DFT results

Q: What does GAM give for MoW3Se12 (space group R-3)?
A: The energy of mixing from WSe3 and MoSe3 in the Im-3 structure is 0.703 meV/atom.